SnCdAg2Se3S (Cm, #8) by r2SCAN+SOC (remark: The undoped crystal's own electrons and holes change the coefficient by 10 μV/K or more up to 10¹⁹ per cm³ at 600 K and up to 10²⁰ at 900 K, and the second set's often at heavier doping and lower temperature too. Those values, of which some even have their sign reversed, hang on the gap, and on giving electrons and holes the same relaxation time. r2SCAN usually makes a gap too narrow. HSE06 gives these bands a gap of 0.81 eV) → undoped Seebeck coefficient (third, 300 K) -349 μV/K, undoped Seebeck coefficient (third, 600 K) -181 μV/K, undoped Seebeck coefficient (third, 900 K) -134 μV/K
K2SiAs2 (Ibam) by HSE06+SOC → undoped Seebeck coefficient (a, 900 K) -964 μV/K, undoped Seebeck coefficient (b, 900 K) -401 μV/K, undoped Seebeck coefficient (c, 900 K) 34 μV/K
PdLaSb (P63/mmc, #194) by r2SCAN+SOC (remark: The undoped crystal's own electrons and holes change the coefficient by 10 μV/K or more up to 10²⁰ per cm³ at 300 K, up to 10²⁰ at 600 K and up to 10²⁰ at 900 K, and the second set's often at heavier doping and lower temperature too. Those values, of which some even have their sign reversed, hang on the overlap, and on giving electrons and holes the same relaxation time) → undoped Seebeck coefficient (300 K) -16 μV/K, undoped Seebeck coefficient (600 K) -6 μV/K, undoped Seebeck coefficient (900 K) 2 μV/K
AlIn3Sb4 (P-43m, #215) by r2SCAN+SOC (remark: The undoped crystal's own electrons and holes change the coefficient by 10 μV/K or more up to 10¹⁸ per cm³ at 600 K and up to 10¹⁹ at 900 K, and the second set's often at heavier doping and lower temperature too. Those values, of which some even have their sign reversed, hang on the gap, and on giving electrons and holes the same relaxation time. r2SCAN usually makes a gap too narrow. HSE06 gives these bands a gap of 0.60 eV) → undoped Seebeck coefficient (300 K) -513 μV/K, undoped Seebeck coefficient (600 K) -250 μV/K, undoped Seebeck coefficient (900 K) -186 μV/K
zinc oxide (P63mc, #186) by r2SCAN+SOC (remark: The undoped crystal's own electrons and holes change the coefficient by 10 μV/K or more up to 10¹⁸ per cm³ at 900 K, and the second set's often at heavier doping and lower temperature too. Those values hang on the gap, and on giving electrons and holes the same relaxation time. r2SCAN usually makes a gap too narrow. HSE06 gives these bands a gap of 2.45 eV) → undoped Seebeck coefficient (a, 900 K) -512 μV/K, undoped Seebeck coefficient (c, 900 K) -549 μV/K
In2Ag2Te3Se (C2, #5) by r2SCAN+SOC (remark: The undoped crystal's own electrons and holes change the coefficient by 10 μV/K or more up to 10¹⁸ per cm³ at 600 K and up to 10¹⁹ at 900 K, and the second set's often at heavier doping and lower temperature too. Those values, of which some even have their sign reversed, hang on the gap, and on giving electrons and holes the same relaxation time. r2SCAN usually makes a gap too narrow. HSE06 gives these bands a gap of 0.79 eV) → undoped Seebeck coefficient (third, 300 K) -536 μV/K, undoped Seebeck coefficient (third, 600 K) -259 μV/K, undoped Seebeck coefficient (third, 900 K) -174 μV/K
Ge3Te2Se (Pmmn, #59) by HSE06+SOC → undoped Seebeck coefficient (a, 300 K) 411 μV/K, undoped Seebeck coefficient (a, 600 K) 276 μV/K, undoped Seebeck coefficient (a, 900 K) 187 μV/K
In3AsTe3 (Cm, #8) by HSE06+SOC → undoped Seebeck coefficient (300 K) -368 μV/K, undoped Seebeck coefficient (600 K) -211 μV/K, undoped Seebeck coefficient (900 K) -157 μV/K
HfCoAs (Pnma) by r2SCAN+SOC (remark: The undoped crystal's own electrons and holes change the coefficient by 10 μV/K or more up to 10²¹ per cm³ at 300 K, up to 10²¹ at 600 K and up to 10²¹ at 900 K, and the second set's often at heavier doping and lower temperature too. Those values, of which some even have their sign reversed, hang on the overlap, and on giving electrons and holes the same relaxation time. r2SCAN can close a real gap. HSE06 gives these bands no gap) → undoped Seebeck coefficient (300 K) -33 μV/K, undoped Seebeck coefficient (600 K) -43 μV/K, undoped Seebeck coefficient (900 K) -44 μV/K